Simulation summary

* Zr4CSb2P (P-3m1): DFT (r2SCAN) unscreened plasma energy of free electrons 3.05 eV, least unscreened plasma energy over polarisations 2.98 eV, lowest plasmon 17.98 eV, sunlight absorbed by an opaque piece 47 %, daylight through a 10 nm film 23 %, width of hyperbolic range 0.00 eV
* Y2Mg2Cu (No. 72): DFT (r2SCAN) unscreened plasma energy of free electrons 2.61 eV, least unscreened plasma energy over polarisations 2.48 eV, lowest plasmon 11.39 eV, plasmonic quality −ε1/ε2 at 633 nm 0.54, sunlight absorbed by an opaque piece 35 %, daylight through a 10 nm film 27 %
* YCo3Zn2 (No. 191): DFT (r2SCAN) unscreened plasma energy of free electrons 4.42 eV, least unscreened plasma energy over polarisations 3.43 eV, lowest plasmon 13.78 eV, plasmonic quality −ε1/ε2 at 633 nm 0.19, sunlight absorbed by an opaque piece 39 %, daylight through a 10 nm film 26 %
* Pt2HfAl (No. 194): DFT (r2SCAN) unscreened plasma energy of free electrons 4.30 eV, least unscreened plasma energy over polarisations 2.67 eV, lowest plasmon 14.51 eV, sunlight absorbed by an opaque piece 53 %, daylight through a 10 nm film 38 %, width of hyperbolic range 0.25 eV